Computed values

- N3VZn2 (Cmc2_1, #36), vanadium on the Zn site, in equilibrium with the phases into which the crystal would decompose: r²SCAN with HSE06 band edges (remark: further charges may be stable) formation energy ΔEf with the Fermi level at the center of the bandgap 0.28 eV